DFT results

HSE06 run on MoO3-II (P21/m), F on O's site, site 2e at 0.6 0.25 0.18 finished: zero phonon line (hole capture at charge 0) = 2.37 eV, relaxation energy (hole capture at charge 0) = 0.61 eV, mean phonon energy (hole capture at charge 0) = 92 meV, lower bound on the Huang Rhys factor (hole capture at charge 0) = 6.7, classical barrier to nonradiative capture (hole capture at charge 0) = 1.26 eV, emission peak if radiative (hole capture at charge 0) = 1.76 eV
DD-RSH-CAM run on zinc-blende ZnS (F-43m), C on S's site (remark: further charges may be stable) finished: zero phonon line (electron capture at charge 0) = 2.47 eV, relaxation energy (electron capture at charge 0) = 0.76 eV, mean phonon energy (electron capture at charge 0) = 24 meV, lower bound on the Huang Rhys factor (electron capture at charge 0) = 31.9, classical barrier to nonradiative capture (electron capture at charge 0) = 0.96 eV, emission peak if radiative (electron capture at charge 0) = 1.71 eV
r2SCAN with HSE06 band edges run on ferroelectric orthorhombic hafnia, indium at the hafnium position (InHf) (remark: further charges may be stable) finished: zero phonon line (electron capture at charge 0) = 5.26 eV, relaxation energy (electron capture at charge 0) = 1.10 eV, mean phonon energy (electron capture at charge 0) = 50 meV, lower bound on the Huang Rhys factor (electron capture at charge 0) = 22.0, classical barrier to nonradiative capture (electron capture at charge 0) = 3.91 eV, emission peak if radiative (electron capture at charge 0) = 4.16 eV
r2SCAN with HSE06 band edges run on MgZn₂O₃ (Imm2), nitrogen at the oxygen position (NO), 4d site at (0, 0.17, 0.75) finished: zero phonon line (hole capture at charge -1) = 2.14 eV, relaxation energy (hole capture at charge -1) = 0.60 eV, mean phonon energy (hole capture at charge -1) = 53 meV, lower bound on the Huang Rhys factor (hole capture at charge -1) = 11.4, classical barrier to nonradiative capture (hole capture at charge -1) = 0.97 eV, emission peak if radiative (hole capture at charge -1) = 1.53 eV